formula; symmetry; theory; vibrational entropy (50 K) [J/(mol K)]; vibrational entropy (100 K) [J/(mol K)]; vibrational entropy (200 K) [J/(mol K)]; vibrational entropy (298 K) [J/(mol K)]; vibrational entropy (600 K) [J/(mol K)]; vibrational entropy (1000 K) [J/(mol K)]; observed
LaAuO; P4/nmm; r2SCAN meta-GGA; 26.4; 53.4; 91.2; 117.0; 166.8; 204.3; -
MnPtSb; F-43m; r2SCAN meta-GGA; 14.1; 42.3; 85.5; 113.7; 164.7; 202.8; -
AgZnMn₄Se₈; F-43m; r2SCAN meta-GGA; 70; 200; 398; 528; 767; 944; -
C₂H₁₀As₂N₂O₄; C2/c; r2SCAN+rVV10; 34; 84; 170; 242; 420; 598; -
Sr₂LaTaN₄; Pmn2₁; r2SCAN meta-GGA; 22.4; 66.4; 144.0; 204.0; 328.0; 425.6; -
double perovskite Sr₂CoTeO₆; -; r2SCAN+U; 16; 60; 150; 224; 377; 499; -
GaTeCl; Pnnm; r2SCAN+rVV10; 19.2; 48.0; 89.4; 117.0; 167.7; 205.5; -
CaPdSi; P2₁/c; r2SCAN meta-GGA; 9.3; 31.2; 69.3; 95.7; 146.1; 183.9; -
GeP₂S₆; R3; r2SCAN+rVV10; 19.8; 67.5; 158.4; 229.5; 371.7; 483.3; -
β-ZnP₂; -; r2SCAN meta-GGA; 5.4; 20.1; 49.8; 73.8; 121.5; 158.7; ZnP2 (phase not stated): standard entropy 14.4 cal/(mol K) (298 K)
SrCu₂Sb₂; P4/nmm; r2SCAN meta-GGA; 34.0; 90.5; 167.0; 214.5; 300.5; 364.0; -
AlB2-type VB₂; -; r2SCAN meta-GGA; 0.3; 3.0; 15.9; 30.6; 69.3; 103.8; standard entropy 7.2 cal/(mol K) (298 K)